Calculated properties

## Mg₂ZrO₄ (P4₃22)
DFT (r2SCAN) results
volume of the unit cell (Z = 4): 330.4 Å³
volume per atom: 11.80 Å³

## Pb₂SbTaS₆ (C2/m)
DFT (PBE) results
volume of the unit cell: 494.1 Å³
number of atoms in the cell: 20